DFT results

[DFT-r2SCAN] monoclinic As4S3Sc8 (C2/m): volume of the unit cell (30 atoms) = 604.5 Å³
[DFT-r2SCAN] zinc-blende CoSe: volume of the unit cell = 168.2 Å³, number of formula units Z = 4
[DFT-r2SCAN] monoclinic BaO4W (P2_1/m): volume of the unit cell = 178.5 Å³, number of atoms in the cell = 12
[DFT-PBE] B2 ZrRu (Pm-3m): volume of the unit cell (2 atoms) = 34.96 Å³, volume per atom = 17.48 Å³
[PET-OMAD-S (machine-learned potential)] orthorhombic GeNi (Pnma): volume of the unit cell (8 atoms) = 104.8 Å³
[DFT-r2SCAN] Cs2SnHgI6 (R-3): volume of the unit cell (hexagonal axes, 30 atoms) = 1358 Å³
[HISS] trigonal KS2Y (P-3m1): volume of the unit cell (4 atoms) = 104.5 Å³
[DFT-r2SCAN] orthorhombic Ag2HfW2Zr (Imma): volume of the unit cell = 433.6 Å³, number of atoms in the cell = 24
[r2SCAN+U+rVV10] hexagonal perovskite Cl3NiRb: volume of the unit cell = 241.6 Å³, number of atoms in the cell = 10, volume per atom = 24.16 Å³
[AM05] hexagonal CoSiV (P-62m): volume of the unit cell = 104.8 Å³, number of atoms in the cell = 9
[optB88-vdW] hexagonal Si3Ti5: volume of the unit cell (16 atoms) = 247.5 Å³
[SevenNet-0+D3(BJ) (machine-learned potential)] LiLa4CuO8 (Cmmm): volume of the unit cell = 360.9 Å³, number of formula units Z = 2, volume per atom = 12.89 Å³
[DFT (LDA)] CaCuZn (Imma): volume of the unit cell (Z = 4) = 205.2 Å³
[DFT-r2SCAN] TaCo3 (Pmma): volume of the unit cell (Z = 2) = 101.6 Å³, volume per atom = 12.70 Å³
[PET-OMat-S+D3(BJ) (machine-learned potential)] trigonal Cd2SSe (P3m1): volume of the unit cell = 322.8 Å³, number of atoms in the cell = 12, volume per atom = 26.90 Å³
[DFT-r2SCAN] monoclinic BaBi4CaMn4 (Pm) (remark: not the ground state): volume of the unit cell = 280.8 Å³, number of formula units Z = 1
[DFT-r2SCAN] Ag7ZnGa7RhTe4S12 (P1): volume of the unit cell (Z = 1) = 731.5 Å³
[DFT-PBEsol] tetragonal CN3TaV3 (P4mm): volume of the unit cell = 73.34 Å³, number of atoms in the cell = 8, volume per atom = 9.168 Å³
[EAM (force field)] orthorhombic CoCu2Ni (Imm2): volume of the unit cell (Z = 2) = 92.00 Å³
[DFT-r2SCAN] rhombohedral Be6Ni7P2 (R-3m): volume of the unit cell (hexagonal axes) = 427.1 Å³, number of formula units Z = 3, volume per atom = 9.490 Å³
[PET-OMAD-S (machine-learned potential)] Ga2Al3P3Bi2 (Imm2): volume of the unit cell = 482.7 Å³, number of formula units Z = 2
[DFT (LDA)] AlCZr2 MAX phase: volume of the unit cell = 133.3 Å³, number of formula units Z = 2, volume per atom = 16.66 Å³
[PET-MAD-S 1.6 (machine-learned potential)] alpha-Ge: volume of the unit cell (8 atoms) = 184.1 Å³
[DFT-r2SCAN] rhombohedral Ag3As2CsK2 (R-3m): volume of the unit cell (hexagonal axes) = 695.3 Å³, number of formula units Z = 3, volume per atom = 28.97 Å³